Calculated properties

InGaZnO₄ in P2/m, F-N pair (FO–NO), an ordered alloy; HSE06 (remark: F_O–N_O(+4) may not be converged; shallow levels aren't counted); highest stable charge state: 4 e
Na2BiPuSe4 in P2/m; r2SCAN+rVV10; energy above the convex hull: 0.0 meV atom⁻¹; energy of cohesion: 3.73 eV/atom; theoretical density: 6.40 g cm⁻³; energy of formation including the spin-orbit interaction: -1.261 eV/atom
Ba₂MgC₆O₆N₆ in R3̄; r2SCAN shifted to the HSE06 gap; refractive index perpendicular to the c axis at 589 nm: 2.00; c-axis refractive index at 589 nm: 1.64
Mn₂Te₂S in R3̄m; r2SCAN+rVV10; theoretical band gap with SOC: 0.00 eV
Li₄FePo₃O₁₂ in P2; r²SCAN; zz component of the Fe electric-field-gradient tensor in its principal axis system: -1.88 ×10²¹ V/m²; electric field gradient asymmetry η at the iron nucleus: 0.33
SrSc₂MgAu₄ in R3̄m; r²SCAN; ε_2^inter(3 eV): 6.4; ε_2^inter(5 eV): 7.1
RbCoBr₄ in I4₁/amd; r2SCAN+U+rVV10 shifted to the HSE06 gap; refractive index perpendicular to the c axis at 589 nm: 2.11; c-axis refractive index at 589 nm: 2.55
Cs₃W₂Cl₉ in P6₃/mmc, (0001)-oriented surface, Cs termination above 3 Cl; r2SCAN+U+rVV10; displacement of surface cesium atoms away from the middle of the slab: -0.12 Å
LaCoCuGa₂ in P4/nmm; r²SCAN; partial DOS of La 5d states at E_F per eV and La atom: 0.58; partial DOS of La 4f states at E_F per eV and La atom: 0.063; partial DOS of Co 3d states at E_F per eV and Co atom: 0.79; partial DOS of Cu 3d states at E_F per eV and Cu atom: 0.10; partial DOS of Ga 4s states at E_F per eV and Ga atom: 0.029; partial DOS of Ga 4p states at E_F per eV and Ga atom: 0.31
Bi₃GaS₆ in Cmc2₁, (110)-oriented surface, S termination above Bi, S and S, from the bulk band edges; HSE06; valence band maximum below the vacuum level: 6.40 eV
Li₂SnSe₃ in Cc; r2SCAN+rVV10; formation energy from the elements: -0.95 eV/atom
Ba₂GaSi₃ in Fmmm; r²SCAN; Si 3p PDOS per atom integrated over occupied states: 3.3; barycentre of the filled part of the Si 3p band referenced to the Fermi energy: -3.53 eV
Ti₃Te₄ in C2/m; r²SCAN; Ti 3d PDOS per atom integrated over occupied states: 2.9; barycentre of the filled part of the Ti 3d band referenced to the Fermi energy: -1.99 eV; Te 5s PDOS per atom integrated over occupied states: 1.8; barycentre of the filled part of the Te 5s band referenced to the Fermi energy: -11.82 eV; Te 5p PDOS per atom integrated over occupied states: 4.5; barycentre of the filled part of the Te 5p band referenced to the Fermi energy: -3.48 eV
KGaAsH in P3m1; HLE16 (remark: doubtful); reciprocal of the direction-averaged inverse hole effective mass: 0.244 m₀
Cs₄TlPu₃O₁₂ in C2/m; r²SCAN; net spin magnetic moment including spin–orbit interaction: 2.74 μB per formula unit
Sr₆Ni₅O₁₅ in R32, at 600 K; r2SCAN+U; phonon frequency below which 50% of the heat is carried: 55 cm^-1; phonon frequency below which 90% of the heat is carried: 329 cm^-1